Simulation summary

formula, symmetry, functional, result
rhombohedral YMg2Ag2Sn2, R-3m, DFT-r2SCAN, Sn-site Vzz 5.02 ×10²¹ V/m²; ηQ(Sn) 0.00
Li2In2SiS6, Cc, DFT-r2SCAN, Si-site Vzz 0.35 ×10²¹ V/m²; ηQ(Si) 0.56
trigonal NaSrTmCl6, P-31c, r2SCAN+rVV10, Na-site Vzz 0.184 ×10²¹ V/m²; ηQ(Na) 0.00; magnitude of the Na quadrupole coupling constant 0.463 MHz; highest ν_NQR(Na) 0.232 MHz; Sr-site Vzz 3.12 ×10²¹ V/m²; ηQ(Sr) 0.00
Ba2Pd6SnAs, R-3m, DFT-r2SCAN, Ba-site Vzz -3.43 ×10²¹ V/m²; ηQ(Ba) 0.00; magnitude of the Ba quadrupole coupling constant 19.6 MHz; highest ν_NQR(Ba) 9.78 MHz; Sn-site Vzz -22.6 ×10²¹ V/m²; ηQ(Sn) 0.00
Ta5W, C2/m, DFT-r2SCAN, W-site Vzz 3.92 ×10²¹ V/m²; ηQ(W) 0.23
rhombohedral BaSiH6, R-3m, DFT-r2SCAN, Ba-site Vzz -1.32 ×10²¹ V/m²; ηQ(Ba) 0.00; magnitude of the Ba quadrupole coupling constant 7.55 MHz; highest ν_NQR(Ba) 3.77 MHz; Si-site Vzz -1.12 ×10²¹ V/m²; ηQ(Si) 0.00
monoclinic NaTlFeBr5, C2/c, r2SCAN+U+rVV10, Fe-site Vzz -1.60 ×10²¹ V/m²; ηQ(Fe) 0.74
hexagonal GST, -, r2SCAN+rVV10, Ge-site Vzz -1.98 ×10²¹ V/m²; ηQ(Ge) 0.00; magnitude of the Ge quadrupole coupling constant 9.39 MHz; highest ν_NQR(Ge) 1.57 MHz; Sb-site Vzz 2.86 ×10²¹ V/m²; ηQ(Sb) 0.00
tetragonal Rb2Sc2Sb2S, I4/mmm, r2SCAN+rVV10, S-site Vzz -0.87 ×10²¹ V/m²; ηQ(S) 0.00; magnitude of the S quadrupole coupling constant 1.45 MHz; highest ν_NQR(S) 0.726 MHz
trigonal LiTl2CrCl6, P-3m1, r2SCAN+U+rVV10, Li-site Vzz 0.046 ×10²¹ V/m²; ηQ(Li) 0.00; magnitude of the Li quadrupole coupling constant 0.045 MHz; highest ν_NQR(Li) 0.022 MHz; Tl-site Vzz 3.98 ×10²¹ V/m²; ηQ(Tl) 0.00
V6RhAu, Pm-3, DFT-r2SCAN, V-site Vzz -1.56 ×10²¹ V/m²; ηQ(V) 0.04; magnitude of the V quadrupole coupling constant 1.96 MHz; highest ν_NQR(V) 0.420 MHz; Rh-site Vzz 0.69 ×10²¹ V/m²; ηQ(Rh) 0.43
TlLuGeTe3, P21/m, r2SCAN+rVV10, Tl-site Vzz 7.71 ×10²¹ V/m²; ηQ(Tl) 0.63; Lu-site Vzz -3.06 ×10²¹ V/m²; ηQ(Lu) 0.35; magnitude of the Lu quadrupole coupling constant 258 MHz; highest ν_NQR(Lu) 54.6 MHz
Rb2LiLuBr6, Fm-3m, r2SCAN+rVV10, Rb-site Vzz 0.00 ×10²¹ V/m²; Li-site Vzz 0.00 ×10²¹ V/m²; Lu-site Vzz 0.00 ×10²¹ V/m²; Br-site Vzz 10.6 ×10²¹ V/m²; ηQ(Br) 0.00; magnitude of the Br quadrupole coupling constant 79.4 MHz
orthorhombic Y3BiTe, Pnma, r2SCAN+rVV10, Bi-site Vzz 23.2 ×10²¹ V/m²; ηQ(Bi) 0.31; magnitude of the Bi quadrupole coupling constant 237 MHz; highest ν_NQR(Bi) 39.2 MHz; Te-site Vzz 6.58 ×10²¹ V/m²; ηQ(Te) 0.42
orthorhombic NbW, Cmmm, DFT-r2SCAN, Nb-site Vzz 4.59 ×10²¹ V/m²; ηQ(Nb) 0.86; magnitude of the Nb quadrupole coupling constant 35.5 MHz; highest ν_NQR(Nb) 5.55 MHz; W-site Vzz -9.28 ×10²¹ V/m²; ηQ(W) 0.67
monoclinic ordered Ti3Ga1.5Al0.5, P21/m, DFT-r2SCAN, Al-site Vzz 0.86 ×10²¹ V/m²; ηQ(Al) 0.90; magnitude of the Al quadrupole coupling constant 3.04 MHz; highest ν_NQR(Al) 0.817 MHz
Ag3O2(SeO4), Cmc21, DFT-r2SCAN, Se-site Vzz 2.10 ×10²¹ V/m²; ηQ(Se) 0.64
MgMn6Nb4O18, P3, r2SCAN+U, Mg-site Vzz 0.82 ×10²¹ V/m²; ηQ(Mg) 0.00; magnitude of the Mg quadrupole coupling constant 3.97 MHz; highest ν_NQR(Mg) 1.19 MHz
monoclinic chromium vanadate, C2/m, r2SCAN+U, Cr-site Vzz 2.14 ×10²¹ V/m²; ηQ(Cr) 0.74; magnitude of the Cr quadrupole coupling constant 7.77 MHz; highest ν_NQR(Cr) 4.22 MHz; V-site Vzz -3.41 ×10²¹ V/m²; ηQ(V) 0.02
trigonal NaLiNbCl6, P-31c, r2SCAN+rVV10, Cl-site Vzz 8.34 ×10²¹ V/m²; ηQ(Cl) 0.58; magnitude of the Cl quadrupole coupling constant 16.5 MHz; highest ν_NQR(Cl) 8.69 MHz
tetragonal C4H8Br4Si, P-421c, r2SCAN+rVV10, Si-site Vzz 0.42 ×10²¹ V/m²; ηQ(Si) 0.00; C-site Vzz 5.26 ×10²¹ V/m²; ηQ(C) 0.19; Br-site Vzz 74.2 ×10²¹ V/m²; ηQ(Br) 0.02
Nb2Co7, Fmmm, DFT-r2SCAN, Nb-site Vzz -2.81 ×10²¹ V/m²; ηQ(Nb) 0.08; magnitude of the Nb quadrupole coupling constant 21.8 MHz; highest ν_NQR(Nb) 3.62 MHz
tetragonal Ti2CoPt, P4/mmm, DFT-r2SCAN, Ti-site Vzz -0.18 ×10²¹ V/m²; ηQ(Ti) 0.00; magnitude of the Ti quadrupole coupling constant 1.06 MHz; highest ν_NQR(Ti) 0.227 MHz
SrMg2Zn2Sn2, R-3m, DFT-r2SCAN, Sn-site Vzz -5.28 ×10²¹ V/m²; ηQ(Sn) 0.00